DFT results

Within revPBE0, Rb2CsTcO4 [I-4] is found to have a cell volume (Z = 2) of 385.3 Å³.

silver gallate (AgGaO2) [P3m1] was studied in DFT (PBE), where its conventional cell volume equals 55.85 Å³ and its number of atoms in the cell equals 4.

Within r2SCAN meta-GGA, calcium titanium trioxide (CaTiO3) [R3m] is found to have a cell volume V (hexagonal axes, 15 atoms) of 173.8 Å³ and a volume per atom of 11.59 Å³.

Within r2SCAN meta-GGA, N2 O1 Ti2 [Cmc2_1] is found to have a unit cell volume (20 atoms) of 328.4 Å³.

Within r2SCAN+rVV10, As1 Cd1 I1 Zn1 [Pna2_1] is found to have a cell volume (16 atoms) of 480.5 Å³.

Ba1 O3 Sr3 [Imm2] was studied in r2SCAN meta-GGA, where its cell volume V equals 777.9 Å³ and its number of formula units Z equals 4.

rubidium tetrabromopalladate(II) (Rb2PdBr4) [I4/mmm] was studied in r2SCAN meta-GGA, where its volume of the unit cell equals 528.7 Å³ and its number of atoms in the cell equals 14.

Within HSE06 hybrid DFT, BeSiSb2 [I-42d] is found to have a volume of the unit cell (16 atoms) of 389.2 Å³.

Within optB88-vdW, C3 Nb1 Ti1 W1 [P3m1] is found to have a volume of the unit cell (6 atoms) of 64.34 Å³.

Ir1 Ru1 [P-6m2] was studied in DFT (PBEsol), where its cell volume V (2 atoms) equals 27.40 Å³.

Within r2SCAN+rVV10, Ba1 Te2 Tl2 [P-3m1] is found to have a unit cell volume of 200.5 Å³, a number of atoms in the cell of 5 and a volume per atom of 40.10 Å³.

Within PET-OMat-S+D3(BJ) (machine-learned potential), ordered Ga0.5Al0.5Sb [C2/m] is found to have a unit cell volume (16 atoms) of 469.5 Å³ and a volume per atom of 29.34 Å³.